Computed values

r2SCAN+rVV10 predicts that Y3AlSe6 [Cmc21] has a mean electron effective mass of 0.67 electron masses.
DFT (r2SCAN) gives BeGa2S4 [I-4] an electron density of states mass of 0.55 m_e, an effective density of conduction states at 300 K of 1e+19 per cm³, a distance to the next conduction band of 0.12 eV, a hole mass of 0.85 m_e, a hole density of states mass of 2.7 m_e and an effective density of valence states at 300 K of 1.1e+20 per cm³.
MACE-MPA-0 (machine-learned potential) gives Y3InS6 [#146] a volume of 24.8 Å³ per atom.
DFT (r2SCAN) predicts that Mn6Ge2P [#189] (non-spin-polarized) has a volume of 11.2 Å³ per atom.
DFT (r2SCAN) predicts that beta-Ga2Se3 has an electronic permittivity by r2SCAN of 6.94. Measurements on Ga2Se3 (phase not stated) find an electronic permittivity of 8.9.
DFT (r2SCAN) gives Ti3CuO [Cmcm] a highest phonon energy of 65 meV.
DFT (r2SCAN) predicts that CrIrPt [I4mm] has a volume of 14.1 Å³ per atom.
DFT (r2SCAN) gives Ni5Rh2Zn [Fmmm] a site moments (Rh) of 0.78 μB and a site moments (Zn) of -0.04 μB.
r2SCAN+rVV10 gives Sr3GeO(100) (Pnma) on an InP(110) (F-43m) substrate a work of separation of 1.30 J/m² and a shortest distance across of 2.57 Å.
DFT (r2SCAN) gives ScAlTeO6 [P-31c] (at 300 K) a frequency below which heat is carried in 100 nm grains (50%) of 120 cm-1 and a frequency below which heat is carried in 100 nm grains (90%) of 302 cm-1.
PET-OMat-S (machine-learned potential) predicts that Hf6Nb2WIn3 [#65] has a bulk modulus of 112 GPa.
DFT-PBEsol predicts that a neutral V_{O} center in Ti6Ga2O [#225] (36 atoms per supercell, pure elements as reference) has a formation energy of 5.91 eV.
rSCAN predicts that SrAuAg [P-6m2] has a density of states within about 0.2 eV of the Fermi level of 0.328 states/eV per atom and a mean Fermi velocity of 7.679 10⁵ m/s.
DFT (r2SCAN) predicts that TbS [Fm-3m] has a rms displacement along one axis at 298 K (Tb) of 0.084 Å and a rms displacement along one axis at 298 K (S) of 0.078 Å.
DFT (r2SCAN) gives LuAu2CrS4 [C2/c] a formation energy of -1.06 eV per atom.
r2SCAN + SOC predicts that CaAgF6 [#2] has a magnetic anisotropy constant of 0.18 MJ/m³ and a magnetic anisotropy energy of 0.13 meV per magnetic atom.
r2SCAN with HSE06 band edges predicts that interstitial N in Ca3Ga2N4 [C2/c] (in the growth that favours it most) has a formation energy with Fermi level in mid gap of 2.78 eV.
DFT (r2SCAN) predicts that Sc6SiS5 [#12] has a plasma frequency of 4.45 eV, a rms Fermi velocity of 5.58 ×10⁵ m/s, a resistivity times mean free path of 14.8 ×10⁻¹⁶ Ω m², a lowest plasma frequency of 4.15 eV, a highest plasma frequency of 4.76 eV and a resistivity times mean free path along best axis of 13.4 ×10⁻¹⁶ Ω m².
r2SCAN + SOC gives CaY2F8 [#8] a valence spin splitting of 0.00 meV and a conduction spin splitting of 0.00 meV.
r2SCAN+U predicts that Sr2AlVO5 [Ima2] has a mean electron effective mass of 1.10 electron masses.
DFT (r2SCAN) gives Ca2Nb3O8 [#12] a bulk modulus of 137 GPa.
r2SCAN+rVV10 predicts that Cs3Ca2PaSe6 [C2/m] has a mean Bader charge (Cs) of 0.77 e, a mean Bader charge (Ca) of 1.51 e, a mean Bader charge (Pa) of 2.21 e and a mean Bader charge (Se) of -1.26 e.
r2SCAN+U+rVV10 predicts that the CrI3(10-10) surface [#193] has a surface ionization energy of 6.06 eV.
DFT-PBEsol gives NiPt2Au9 [#12] ((001)-plane biaxial strain: +3%, cell clamped out of plane) a lowest optical phonon at the zone centre (negative if imaginary) of 39.43 cm⁻¹.